DFT results

Within r²SCAN+U, BiCu2O3 [C2/m] is found to have a P(E<sub>F</sub>) of 100 %.

La<sub>4</sub>InGe<sub>3</sub> [Pmm2, orthorhombic] was studied in r2SCAN meta-GGA, where its P(E<sub>F</sub>) equals 6 %.

Mn<sub>2</sub>NbSi [Fm-3m, cubic] was studied in r2SCAN meta-GGA, where its P(E<sub>F</sub>) equals 2 %.

Within r2SCAN meta-GGA, L1₂-ordered Pd<sub>3</sub>Ag is found to have a P(E<sub>F</sub>) of -15 %.